r2SCAN meta-GGA gives B₂Be₂N₅P in C2, no. 5 a net magnetization of 0.00 Bohr magnetons per atom.